First-principles data

| formula | symmetry | method | stiffness matrix element C11 [GPa] | stiffness matrix element C12 [GPa] | stiffness matrix element C13 [GPa] | stiffness matrix element C22 [GPa] | stiffness matrix element C23 [GPa] | stiffness matrix element C33 [GPa] |
|---|---|---|---|---|---|---|---|---|
| Ca3Ni3Al | Cmcm | r²SCAN | 107 | 43.4 | 47.6 | 78.3 | 39.2 | 105 |